Simulation summary

When LiCeBe2H8 (P-3, no. 147) is calculated with r²SCAN, the magnetisation μ0M is 0.10 T.
We ran r²SCAN on AgMnSe2 (P-3m1, no. 164) and found that its magnetisation μ0M is 0.57 T and its spin polarization at the Fermi level is 100 %.